r2SCAN run on BaCo2SbF8 (P-1), 121Sb Mössbauer spectrum finished: Sb IS vs. InSb = -12.60 mm/s, electric quadrupole interaction parameter eQV_zz for antimony = 2.88 mm/s, EFG tensor eigenvalue Vzz for Sb = -6.57 ×10²¹ V/m², Sb quadrupolar asymmetry parameter ηQ = 0.48
r2SCAN run on YNi2Cu (R-3m) finished: unscreened Drude plasma energy = 4.77 eV, lowest bare plasma energy over all polarisations = 3.68 eV, lowest plasmon excitation energy = 11.74 eV, plasmonic quality factor −ε1/ε2 at 633 nm = 0.25, solar energy absorption of an opaque layer = 38 %, daylight transmittance of a 10 nm film = 26 %
HSE06 run on MgCdTe2 (P-4m2), interstitial H finished: trap level Et − Ev (+1/-1) = 1.30 eV, trap depth Ec − Et (+1/-1) = 1.07 eV
r²SCAN+rVV10 run on Fr3OI (P63/mmc) finished: average electron effective mass = 0.27 m_0
HSE06 run on smithsonite (ZnCO3) (R-3c), N on O's site finished: trap level Et − Ev (0/-1) = 2.39 eV, trap depth Ec − Et (0/-1) = 3.43 eV
r2SCAN run on CoRuSi (Pnma) (remark: metallic, and in good metals electrons carry most of the heat) finished: ratio of bulk modulus to shear modulus = 3.34, longitudinal sound velocity = 6.11 km s⁻¹, transverse sound velocity = 2.83 km s⁻¹, Debye-averaged speed of sound = 3.19 km s⁻¹, Debye temperature TD = 415 K, lower limit of lattice thermal conductivity = 1.3 W/m·K
PBEsol run on Mg2GaBiO6 (R3) finished: ΔEf = -1.90 eV per atom
r²SCAN+rVV10 run on C18H13BF2N2O3 (P-1) finished: EFG tensor eigenvalue Vzz for B = 0.139 ×10²¹ V/m², B quadrupolar asymmetry parameter ηQ = 0.89, magnitude of the B quadrupole coupling constant = 0.136 MHz, highest B NQR frequency = 0.077 MHz
r2SCAN run on LaY3Pd4 (Pm) finished: 400–700 nm absorption cross section per volume of a sphere in water in the small-particle limit = 21 μm²/μm³, 700–1350 nm absorption cross section per volume of a sphere in water in the small-particle limit = 6.7 μm²/μm³
HSE06 run on type-II clathrate Ge (Fd-3m), electrons finished: Seebeck coefficient at 900 K and a carrier concentration of 1e+18 cm⁻³ = -546 uV/K, Seebeck coefficient at 900 K and a carrier concentration of 1e+19 cm⁻³ = -349 uV/K, Seebeck coefficient at 900 K and a carrier concentration of 1e+20 cm⁻³ = -165 uV/K
r²SCAN with spin–orbit coupling run on NbVIrPt (Pmmm) finished: V orbital moment for magnetization along the c axis = 0.007 Bohr magnetons, V orbital magnetic moment (spin quantization axis along b) = 0.002 Bohr magnetons
BEEF-vdW run on ZrHfCrSe (Amm2), 1:1 superlattice (remark: doubtful: it includes the strain energy of another functional's geometry) finished: ΔEf = -0.27 eV per atom
r²SCAN+rVV10 run on ZnGa2GeN4 (I-42m) finished: shear modulus G = 107 GPa, Young's modulus (Y) = 273 GPa
r2SCAN run on Cs2BiSbN2 (Cm) finished: cell volume per atom = 37.4 Å³ per atom
r2SCAN run on Sc4CdCu2Zn (R-3m), (0001)-plane biaxial strain: +1.5% finished: lattice parameter a = 4.789 Å, unit-cell parameter c = 22.95 Å, D_calc = 5.296 g/cm^3, avg. NN distance rNN = 2.817 Å, shortest Cd–neighbor distance in the first coordination shell = 2.955 Å, maximum first-shell Cd–neighbour separation r_max = 3.339 Å
GW (G0W0@r²SCAN) run on CsKRb2Mg4P4 (I4mm), (100)-plane biaxial strain: -1% finished: calculated band gap = 2.76 eV
r²SCAN+rVV10 run on Tl2Hg3Te4 (C2/c) finished: C46 = 5.5 GPa
PBEsol run on tetragonal InTe (I4/mcm), V substituting for In (4-fold site), 1 in 16 finished: cell spin magnetic moment = 2 Bohr magnetons, largest atomic spin magnetic moment = 1.916 Bohr magnetons
r²SCAN+U run on CsBa2Cr2F11 (I4/mmm) finished: D_calc = 4.34 g/cm^3, signed distance to the hull of all other phases (positive above) = -5 meV/atom
r²SCAN with HSE06's shift run on glassy Hf0.7Si0.19Al0.11O1.945 (remark: a learned potential made the glass) finished: calculated E_Tauc = 5.649 eV, refractive index at a wavelength of 633 nm = 1.934
r²SCAN+rVV10 run on K2MoOCl5 (Pnma), (100) surface, ending in half a plane of O2Cl2 over Mo, 2 Cl, 2 K, Cl, 2 Cl, Cl, 2 K, 2 Cl, Mo and O2Cl2 finished: local magnetic moment of the topmost Mo atoms = 0.38 Bohr magnetons
r2SCAN run on Sc6IrTe2 (P31m) finished: density of states within about 0.4 eV of the Fermi energy = 0.958 states/eV per atom
r²SCAN+U run on HfVO4 (C2/m) finished: D_calc = 6.25 g/cm^3, signed distance to the hull of all other phases (positive above) = 48 meV/atom
r²SCAN+rVV10 run on LiTl2CdBr5 (Cmc21) finished: calculated smallest direct gap including spin–orbit coupling (SOC) = 2.65 eV